formula, space group, theory, result
trigonal AlGeMo, P3212, DFT (r2SCAN), unit cell volume 134.3 Å³; number of atoms in the cell 9; volume per atom 14.92 Å³
rhombohedral AlN5Sc3Y, R3m, DFT-PBE, volume of the conventional unit cell (hexagonal axes) 345.6 Å³; number of atoms in the cell 30
trigonal Au4N2Ti3, P-3m1, DFT-PBEsol, cell volume 122.9 Å³; number of atoms in the cell 9
zinc selenide, -, DFT (r2SCAN), cell volume (8 atoms) 181.8 Å³
tetragonal AlInP2, P-4m2, PET-OMAD-S (machine-learned potential), unit cell volume 91.06 Å³; number of formula units Z 1
tetragonal CsSiTe2, P42/nmc, DFT (r2SCAN), conventional cell volume 1423 Å³; number of atoms in the cell 32
CdZnO2, P4/mmm, DFT-PBE, unit cell volume 48.60 Å³; number of formula units Z 1
TiIn2Sn, P4/mmm, DFT (r2SCAN), volume of the unit cell (Z = 1) 93.08 Å³
trigonal CHfMoN, P3m1, MACE-MPA-0 (machine-learned potential), unit-cell volume 45.36 Å³; number of atoms in the cell 4
SnSi2O6, C2, rigid-ion Morse (force field), unit-cell volume 266.8 Å³; number of formula units Z 2
hexagonal tin dioxide, P6222, PET-OMat-S (machine-learned potential), unit cell volume (Z = 3) 208.3 Å³
Ag2BiPO6, C2/m, DFT (r2SCAN), cell volume 552.4 Å³; number of formula units Z 4; volume per atom 13.81 Å³
cubic Ag3Ba4Ge20, Pm-3n, r2SCAN0, conventional cell volume 1271 Å³; number of formula units Z 2
CsCl-type CuSc, -, DFT-PBEsol, unit-cell volume (2 atoms) 32.96 Å³
rhombohedral C2TaTi, R-3m, PET-OMat-S (machine-learned potential), "unit cell volume (hexagonal axes, 12 atoms) 128.9 Å³; volume per atom 10.74 Å³"
NaAgS, F-43m, PET-MAD-S 1.6+D3(BJ) (machine-learned potential), unit cell volume (12 atoms) 241.4 Å³